DFT results

Compound & Symmetry & System & Theory & Result & observed \\
\hline
SrAlSi & P$\bar{6}$m2 & - & r²SCAN & energy above the convex hull 0.0 meV/atom; cohesive energy 3.82 eV atom⁻¹; DOS at E$_F$ 0.39 per eV per atom; band-structure Sommerfeld coefficient γ$_{band}$ 2.73 mJ/(mol K²); density 3.17 g/cm^3 & SrAlSi (phase not stated): Sommerfeld coefficient 5.4 mJ/(mol K²) \\
Ta$_8$Ir & I4/mmm & - & r²SCAN & energy above the convex hull 30 meV/atom; cohesive energy 8.08 eV atom⁻¹; DOS at E$_F$ 0.86 per eV per atom; band-structure Sommerfeld coefficient γ$_{band}$ 18.18 mJ/(mol K²); density 17.32 g/cm^3; E$_{form}$ (SOC) -0.223 eV atom⁻¹ & - \\
Mo8Ru & I4/mmm & - & r²SCAN & energy above the convex hull 82 meV/atom; cohesive energy 5.63 eV atom⁻¹; DOS at E$_F$ 0.82 per eV per atom; band-structure Sommerfeld coefficient γ$_{band}$ 17.46 mJ/(mol K²); density 10.38 g/cm^3 & - \\
Ti$_7$Rh & Im$\bar{3}$m & - & r2SCAN, harmonic, at constant volume & molar heat capacity at constant volume at 298 K (harmonic, r²SCAN) 188.0 J/(mol K) & - \\
Pd$_8$Al$_2$Sn & Immm & - & r²SCAN & energy above the convex hull 45 meV/atom; cohesive energy 4.53 eV atom⁻¹; DOS at E$_F$ 0.31 per eV per atom; band-structure Sommerfeld coefficient γ$_{band}$ 8.0 mJ/(mol K²); density 10.02 g/cm^3; E$_{form}$ (SOC) -0.597 eV atom⁻¹ & - \\
Rb$_2$PbAc$_6$SnTe$_6$ & Fm$\bar{3}$m & - & r2SCAN+rVV10, harmonic, at constant volume & molar heat capacity at constant volume at 298 K (harmonic, r²SCAN) 394 J/(mol K) & - \\
Bi$_2$In$_3$S$_7$ & Cmc2$_1$ & - & r2SCAN+rVV10 & phonon entropy S$_{ph}$(50 K) 79 J/(mol K); phonon entropy S$_{ph}$(100 K) 187 J/(mol K); phonon entropy S$_{ph}$(200 K) 352 J/(mol K); phonon entropy S$_{ph}$(298 K) 461 J/(mol K); phonon entropy S$_{ph}$(600 K) 665 J/(mol K); phonon entropy S$_{ph}$(1000 K) 816 J/(mol K) & - \\
Ta$_4$MoS$_{10}$ & Cm & - & r2SCAN+rVV10 & energy above the convex hull 0.0 meV/atom; cohesive energy 5.84 eV atom⁻¹; DOS at E$_F$ 0.23 per eV per atom; band-structure Sommerfeld coefficient γ$_{band}$ 8.1 mJ/(mol K²); density 6.56 g/cm^3; E$_{form}$ (SOC) -1.163 eV atom⁻¹ & - \\
Zr4NiGe & P4/mcc & - & r²SCAN & energy above the convex hull 44 meV/atom; cohesive energy 5.73 eV atom⁻¹; DOS at E$_F$ 0.86 per eV per atom; band-structure Sommerfeld coefficient γ$_{band}$ 12.18 mJ/(mol K²); density 7.10 g/cm^3 & - \\
Ni2Pt3 & P-3m1 & double counting: fixed, bands: r2scan, kelvin: 600 & r2SCAN+DMFT at 600 K with a fixed double counting & magnetic-ion share of the DMFT DOS at the gap edge where that share is smaller (0 if gapless or if a wide band sets the gap) 0.00 %; electronic heat capacity coefficient by DMFT 41.5 mJ/(mol K²) & - \\
Mg$_2$GaAl$_2$ & Cmmm & - & r²SCAN & energy above the convex hull 79 meV/atom; cohesive energy 2.70 eV atom⁻¹; DOS at E$_F$ 0.35 per eV per atom; band-structure Sommerfeld coefficient γ$_{band}$ 4.15 mJ/(mol K²); density 3.10 g/cm^3 & - \\
La2Ni4AuGe3 & P-4m2 & - & r²SCAN & energy above the convex hull 48 meV/atom; cohesive energy 4.77 eV atom⁻¹; DOS at E$_F$ 0.71 per eV per atom; band-structure Sommerfeld coefficient γ$_{band}$ 16.7 mJ/(mol K²); density 8.81 g/cm^3; E$_{form}$ (SOC) -0.619 eV atom⁻¹ & - \\